formula, symmetry, case, theory, result
C7H5N4Tl, "C2/c, no. 15", -, r2SCAN+rVV10, elastic stiffness constant C11 25.6 GPa; elastic stiffness constant C12 14.2 GPa; elastic stiffness constant C13 16.1 GPa; elastic stiffness constant C22 20.3 GPa; elastic stiffness constant C23 12.7 GPa; elastic stiffness constant C33 25.0 GPa
Rh8PdPt, P4/m, -, HSE06, formation enthalpy 0.03 eV atom⁻¹
ScZrTaO6, "P42nm, no. 102", "biaxial ε∥ = -1.2%, (001) plane", HSE06+BSE, binding energy of the lowest Q = 0 exciton 0.429 eV; n(589 nm) with excitonic effects 2.282
Y3AlO6, Cmc21, -, r2SCAN, volume 13.1 Å³ per atom